DFT results

At the the Boltzmann equation for a metal (r2SCAN, scaled by Ziman's formula, with PBEsol's spin-orbit correction) level, Y3Bi2Te (Immm) shows a Ziman resistivity ρe-ph at T = 77 K (r²SCAN plus SOC correction, if any) of 4.78 micro-ohm cm.
At the PBEsol level, HfZrO4 (I-4m2) (+1.5% biaxial strain in the (001) plane) (remark: without LO-TO splitting) shows a maximum zone-center phonon frequency (no LO-TO splitting) of 600 cm⁻¹.